First-principles data

Calculations on Mn₂Rb₃GeBr₉ (P-3m1, #164) with r2SCAN+U+rVV10 yield a unit cell volume of 466.2 Å³, a number of atoms in the cell of 15 and a volume per atom of 31.08 Å³.

With r2SCAN, we obtain for CaSb (P63/mmc) (remark: doubtful: the k-mesh, or the interpolation on it, may be too coarse) a volume of the conventional unit cell (4 atoms) of 130.5 Å³ and a volume per atom of 32.62 Å³.

Calculations on Mn₂LaO₆ (P-31m, #162) with SevenNet-0 (machine-learned potential) yield a conventional cell volume of 113.6 Å³ and a number of formula units Z of 1.

With HSE06, we obtain for WMn2 (Fd-3m) a conventional cell volume (Z = 8) of 286.6 Å³ and a volume per atom of 11.94 Å³.

Calculations on Y7IrS5 (Cmc21) with r2SCAN yield a volume of the unit cell of 1172 Å³ and a number of atoms in the cell of 52.

With SevenNet-l3i5 (machine-learned potential), we obtain for NiYbSb (F-43m, #216) a cell volume of 259.4 Å³ and a number of formula units Z of 4.

Calculations on CsH (P63/mmc) with HSE06 yield a conventional cell volume of 128.1 Å³ and a number of atoms in the cell of 4.

With HISS, we obtain for PtCo₄Si₅ (P4/m, #83) (remark: doubtful) a conventional cell volume of 110.3 Å³, a number of formula units Z of 1 and a volume per atom of 11.03 Å³.